Simulation summary

At the Boltzmann equation in PET-MAD (on a structure that the potential relaxed and DFT didn't) level, ZrICl (space group P-6m2) (temperature: 300) shows a mean lattice thermal conductivity at 300 K by the Boltzmann equation in a learned potential of 8.60 W/(m K), a lattice thermal conductivity in its best direction at 300 K by the Boltzmann equation in a learned potential of 12.70 W/(m K), a lattice thermal conductivity in its worst direction at 300 K by the Boltzmann equation in a learned potential of 0.30 W/(m K), a ratio of the best direction's lattice thermal conductivity to the worst's at 300 K by the Boltzmann equation in a learned potential of 50.05, a mean lattice thermal conductivity with one isotope of each element at 300 K by the Boltzmann equation in a learned potential of 8.80 W/(m K) and a mean width of the phonons, as a share of their frequency, at 300 K by the Boltzmann equation in a learned potential of 1.1 %.